DFT-PBEsol predicts that TbS (Pm3̄m, No. 221) has a formation enthalpy of -1.8 eV/atom.
r2SCAN+rVV10 gives PtTi₂Te₆ (P3̄1m, No. 162) a formation enthalpy of -0.6 eV/atom.
DFT-r2SCAN predicts that Zr2FeIr3 (R-3m) has a formation enthalpy of -0.7 eV/atom.
DFT-r2SCAN predicts that CuPS (Pnma) has a formation enthalpy of -0.3 eV/atom.